r2SCAN+rVV10 gives KCuPu$_2$Te$_4$ (space group Cmcm, No. 63) a VB1–VB2 splitting in the spin channel of the VBM of 0.15 eV.